Simulation summary

crystal; symmetry; method; result
trigonal Hf2O; No. 164; DFT-r2SCAN; "cell volume V 45.90 Å³; number of formula units Z 1"
hexagonal LiZnSb; No. 186; PW91; cell volume V (Z = 2) 123.6 Å³
hexagonal CoTa3S6; No. 182; DFT-r2SCAN; cell volume V (Z = 2) 347.0 Å³
tetragonal MgGeP2; No. 122; LC-ωPBE+SOC; "cell volume V 340.3 Å³; number of atoms in the cell 16"